When MnPd4Au7 (P-1) is calculated with DFT (r2SCAN), the E_above_hull is 21 meV per atom, the atomization energy per atom is 3.81 eV atom⁻¹, the Fermi-level density of states is 0.35 per eV per atom, the Sommerfeld parameter γ from the bare DOS at E_F is 9.8 mJ/(mol K²), the density is 15.68 g/cm^3 and the formation energy with SOC is -0.187 eV atom⁻¹. We ran PBEsol+DMFT on monoclinic B2CoPd (P21/c) (superlattice, 2/2 stacking) and found that its γ is 7.172 mJ/(mol K²).